First-principles data

r²SCAN+U run on CuCd(AsO4)(OH) [Pnma] finished: volume = 11 Å³ per atom
HSE06 run on Hg2STe(110) surface [I-42d], 8.8 Å film finished: computed VBM–CBM gap = 1.5 eV
TASK run on PN2F5 [Immm] finished: computed VBM–CBM gap = 8.9 eV
PBEsol run on SiGe [R3m] finished: lowest Γ-point phonon frequency excluding acoustic modes (imaginary reported as negative) = 44.68 cm⁻¹, mean phonon thermal conductivity κph at a temperature of 300 K = 79.87 W/(m K), lattice thermal conductivity κ⊥ (normal to c) at 300 K = 88.20 W/(m K), κph ∥ c at 300 K = 63.20 W/(m K), mean phonon thermal conductivity κph at 300 K, excluding phonon-isotope scattering = 103.8 W/(m K)
r²SCAN run on CoTe [R3m] finished: dNN(Co–Co) = 2.47 Å, nearest-neighbour Co–Te distance = 2.54 Å
r²SCAN+SOC run on K6IBr3Cl2 [C2/m] finished: valence-band spin-splitting energy = 0.00 meV, VB spin-splitting coefficient α = 0.00 eV Å, CB spin splitting = 0.00 meV, linear spin-splitting coefficient of the conduction band = 0.00 eV Å
PBEsol run on Rh5Cu [P4/mmm], (110) surface, 7.6 Å film finished: vacuum work function = 5.2 eV
r²SCAN+U run on Ca3FeAlHf2SiO12 [I-42d] finished: nearest-neighbour Si–O distance = 1.64 Å, nearest-neighbour Al–O distance = 1.78 Å, nearest-neighbour Fe–O distance = 1.88 Å, nearest-neighbour Hf–O distance = 2.05 Å, nearest-neighbour Ca–O distance = 2.36 Å
r²SCAN run on Ba2IrN2 [I4/mmm] finished: volume-specific absorption cross-section σ_abs/V of a small sphere in H₂O (400–700 nm) = 5.5 μm²/μm³, volume-specific absorption cross-section σ_abs/V of a small sphere in H₂O (700–1350 nm) = 5.7 μm²/μm³
r²SCAN+SOC run on MgPd7As2Te2 [I4/mmm], substitutional Se impurity at the Te site, 1 in 4 (remark: doubtful: it includes the strain energy of another functional's geometry) finished: substitution energy = 0.2 eV
r²SCAN+SOC run on Y3ScO6 [Ia-3], hole-type charge carriers (remark: The holes are so heavy that they may hop rather than move in bands, which the calculation assumes) finished: S at carrier concentration 1e+18 cm⁻³ and T = 600 K = 812 uV/K, S at carrier concentration 1e+19 cm⁻³ and T = 600 K = 613 uV/K, S at carrier concentration 1e+20 cm⁻³ and T = 600 K = 415 uV/K, S at carrier concentration 1e+21 cm⁻³ and T = 600 K = 215 uV/K
r²SCAN run on Ag2HfF6 [P21/c] finished: enthalpy of formation = -2.7 eV/atom